{"formula": "Ag3Ga2Al6", "sg": "R-3m, #166", "xc": "DFT-r2SCAN", "elastic stiffness C11 [GPa]": 106, "elastic stiffness C12 [GPa]": 89.0, "elastic stiffness C13 [GPa]": 70.7, "elastic stiffness C33 [GPa]": 152, "elastic stiffness C44 [GPa]": 23.0, "elastic stiffness C14 [GPa]": -2.7}
{"formula": "BaLaCl5", "sg": "C2/c, #15", "xc": "r²SCAN+rVV10", "elastic stiffness C11 [GPa]": 72.8, "elastic stiffness C12 [GPa]": 27.6, "elastic stiffness C13 [GPa]": 33.2, "elastic stiffness C22 [GPa]": 70.1, "elastic stiffness C23 [GPa]": 28.3, "elastic stiffness C33 [GPa]": 56.4}